Calculated properties

Formula	Symmetry	Method	Result
Ba4ZnIr2O10	Cmc21	DFT-r2SCAN	electron mass (along c) 35 m_e; electron mass (along a) 36 m_e
molybdenum zinc aluminum carbide Mo₄ZnAlC₂	P6̄m2	DFT-r2SCAN	reflectance (450 nm) 44 %; reflectance (550 nm) 46 %; reflectance (633 nm) 55 %; reflectance (650 nm) 56 %